## VSi2 on GaP(001)
r²SCAN with HSE06 band edges results
remark: this method failed a lab check: a barrier's change between two contacts on one III–V crystal; this method failed a lab check: a barrier's change between two nitrides or other such compounds on Si or Ge
n-SBH: 1.28 eV
p-SBH: 0.949 eV

## ZnSe(001) contacted by Hf$_2$Pd
r²SCAN with HSE06 band edges results
remark: this method failed its lab check
n-SBH: 1.17 eV
p-SBH: 1.12 eV